Computed values

With r2SCAN for the defects, against the other code's G0W0 band edges, we obtain for ZnHfN$_{2}$ (P3m1, trigonal) a p-type pinning level above the G0W0 valence band edge of 1.39 eV and an n-type dopability limit E$_{C}$ − E$_{F}$ (E$_{C}$ from one-shot GW) of 0.91 eV.